Calculated properties

Ca2Ni5B2 (space group R-3m) by PBE -> cell volume (hexagonal axes) 693.4 Å³, number of formula units Z 6, volume per atom 12.84 Å³
NiO2 (space group P-3m1) by PBE -> cell volume (3 atoms) 37.29 Å³
titanium platinum indium antimonide (Ti₂Pt₂InSb) (space group I-42d) by AM05 -> cell volume 465.4 Å³, number of atoms in the cell 24
SnTe₂ (tin ditelluride) (space group P-3m1) by MACE-MPA-0 (machine-learned potential) -> cell volume (3 atoms) 93.86 Å³
barium strontium neptunium nitride (BaSr₃Np₂N₆) (space group C2/m) by r²SCAN -> cell volume 427.9 Å³, number of formula units Z 2
SnSb (space group P4/mmm) by PBE -> cell volume (Z = 3) 178.2 Å³
CaCdCu4O6 (space group Pmm2) by PBEsol -> cell volume 142.9 Å³, number of formula units Z 1, volume per atom 11.91 Å³
GaAlSb2 (space group P-4m2) by PBEsol -> cell volume (4 atoms) 115.9 Å³
Cs2LiGdI6 (space group Fm-3m) by PBE -> cell volume 1791 Å³, number of atoms in the cell 40, volume per atom 44.77 Å³
GaIn₅As₂Sb₄ (space group Cm) by r²SCAN -> cell volume 763.8 Å³, number of formula units Z 2, volume per atom 31.83 Å³
In₃P₂As (space group I-4m2) by PET-OMAD-S (machine-learned potential) -> cell volume 315.8 Å³, number of formula units Z 2, volume per atom 26.32 Å³
CdAg₂GeSeTe₃ (space group Cm) by optB88-vdW -> cell volume (16 atoms) 501.9 Å³
Sb₂As₂TeSe₅ (space group Cm) by r2SCAN+D3(BJ) -> cell volume 539.8 Å³, number of atoms in the cell 20
Cr3Si-type PtTi₃ by EAM (force field) -> cell volume (8 atoms) 137.4 Å³
copper iridium telluride (CuIrTe₄) (space group C2/m) by r2SCAN+rVV10 -> cell volume (12 atoms) 291.2 Å³
TiMn2P2 (space group I4/mmm) by optPBE-vdW -> cell volume 128.3 Å³, number of atoms in the cell 10
rock-salt InP (space group Fm-3m) by revTPSS -> cell volume 164.6 Å³, number of atoms in the cell 8, volume per atom 20.58 Å³
Li2AgNbO4 (space group I-42m) by r²SCAN -> cell volume (16 atoms) 203.4 Å³
Y-Ni-Au compound YNi₂Au₃ (space group C222₁) by r²SCAN -> cell volume (Z = 4) 396.7 Å³, volume per atom 16.53 Å³
CuNi3Se8 (space group C2/m) by r²SCAN -> cell volume (24 atoms) 449.3 Å³
MgAg₂SiO₄ (space group I-42m) by N12 -> cell volume 202.4 Å³, number of atoms in the cell 16
Si₂S₅ (space group I4₁/acd) by r2SCAN+rVV10 -> cell volume 2901 Å³, number of atoms in the cell 112, volume per atom 25.90 Å³
yttrium vanadium germanide (YV₂Ge₂) (space group I4/mmm) by PBEsol -> cell volume (10 atoms) 168.6 Å³, volume per atom 16.86 Å³
Sc-Hf-Ni compound ScHf₃Ni₂ (space group Fmm2) by r²SCAN -> cell volume 428.6 Å³, number of formula units Z 4